Computed values

L-antimony(III) oxyfluoride, antisite F on the O sublattice ($\mathrm{F_{O}}$)
functional: r²SCAN+rVV10 with HSE06 band edges
unpaired electrons (charge +1): 0.00
unpaired electrons (charge 0): 1
unpaired electrons (charge -1): 0.00

R-3m SmSI(0001) on P-4m2 Si3Ge(110) [diamond structure (100)]
functional: r²SCAN+rVV10 with HSE06 band edges
remark: 4f levels left out
valence offset (film less substrate): -2.16 eV
conduction offset (film less substrate): 0.19 eV

VTaNb$_{3}$N$_{5}$ (Cm)
functional: rSCAN
density of states within about 0.4 eV of the Fermi level: 0.154 states/eV per atom

In$_{2}$SbP (I$\bar{4}$2d)
functional: r²SCAN+rVV10 and r²SCAN
electron Frohlich coupling: 0.059
electron polaron binding: 1.9 meV
electron polaron mass: 0.039 m_e
hole Frohlich coupling: 0.153
hole polaron binding: 5.0 meV
mean longitudinal polar phonon: 32 meV

Tl$_{4}$TeIF (P2$_{1}$/m)
functional: r²SCAN+rVV10
field gradient Vzz (F): -1.83 ×10²¹ V/m²
field gradient's asymmetry (F): 0.27

Be$_{3}$ZnKF$_{9}$ (P$\bar{6}$c2)
functional: DFT-r2SCAN
rms displacement at 298 K (K, c): 0.193 Å
rms displacement at 298 K (K, perpendicular to c): 0.137 Å
rms displacement at 298 K (Zn, c): 0.095 Å
rms displacement at 298 K (Zn, perpendicular to c): 0.104 Å
rms displacement at 298 K (Be, c): 0.108 Å
rms displacement at 298 K (Be, perpendicular to c): 0.099 Å

GaAl3N4 (Pm), neutral N vacancy, site 1b at 0.87 0.5 0.83, N-rich
functional: DFT-r2SCAN
unrelaxed formation energy: 5.48 eV
change of net moment: 1 μB

Ti2WNi (P4/mmm)
functional: DFT-HSE06
lowest optical phonon at the zone centre (negative if imaginary): 148.3 cm⁻¹